First-principles data

[r2SCAN] K3Al2F9 (R3m): formation energy = -3.56 eV/atom
[PBEsol] zinc-blende InP (F-43m), -0.75% uniaxial strain along [001]: density = 4.776 g/cm³, mean distance to the nearest neighbour = 2.544 Å, shortest distance from In to its first shell of neighbours = 2.544 Å, longest distance from In to its first shell of neighbours = 2.544 Å, mean transverse strain = 0.270 % [experiment: unstrained InP (F-43m): density = 4.79 g/cm³ (300 K)]
[r2SCAN, from the optical spectrum] BaNbTe3 (P63/mmc): plasma energy of the free electrons = 2.10 eV
[r2SCAN+rVV10] TlBiF6 (R-3): density = 6.96 g/cm³, energy above competing phases = 245 meV/atom, cohesive energy = 3.40 eV/atom
[HSEsol] RbTaS3 (P63/mmc): volume = 25.4 Å³/atom
[r2SCAN] Ti(SO3)(SO4) (P-3): density = 2.80 g/cm³, cohesive energy = 4.91 eV/atom
[r2SCAN] body-centered cubic elemental lithium, -0.75% isotropic strain within the (111) plane: resistivity times mean free path, ρλ (in the basal plane) = 9.574 10⁻¹⁶ Ω m², resistivity times mean free path, ρλ (along c) = 9.658 10⁻¹⁶ Ω m², energy relative to the unstrained cell = 0.154 meV/atom, mean in-plane stress, positive in tension = -0.200 GPa
[r2SCAN] CuMn7O12 (Im-3): magnetic moment = 1.30 μB/atom
[HSE06 multiphonon and radiative capture coefficients in Shockley-Read-Hall statistics] Ga24In12N36:Ca (4 nm thick): log10 of the SRH lifetime = -4.12 s
[r2SCAN] calcium manganese oxide (R-3c): density = 4.63 g/cm³, energy above competing phases = 13 meV/atom, cohesive energy = 5.38 eV/atom
[r2SCAN+rVV10] CuNb2Se4 (Pnnm): formation energy = -0.85 eV/atom
[PBEsol] KZnP (P-6m2): density = 3.145 g/cm³, mean distance to the nearest neighbour = 2.701 Å, lattice constant a = 4.034 Å, lattice constant c = 5.073 Å, mean distance from the P site to its 3 nearest neighbours = 2.329 Å
[r2SCAN] YCoGa2 (Cmcm): magnetic moment = 0.00 μB/atom
[PBEsol] Li2CaF4 (I4/mmm), compare: mixture: volume in PBEsol = 10.44 Å³ per atom, formation energy in PBEsol = -3.357 eV per atom
[r2SCAN] double perovskite strontium iron molybdenum oxide (I4/m): density = 5.73 g/cm³, energy above competing phases = -8 meV/atom, cohesive energy = 5.69 eV/atom, states at Fermi level = 0.17 per eV per atom [experiment: density = 5714 kg/m³ (tetragonal double perovskite)]
[PBEsol] B2 MgY (Pm-3m), [110] axis strained uniaxially by +0.8%: lowest optical phonon at the zone centre (negative if imaginary) = 225.6 cm⁻¹, electron-phonon coupling constant λ = 0.514, electrons' mean free path at 300 K = 2.686 nm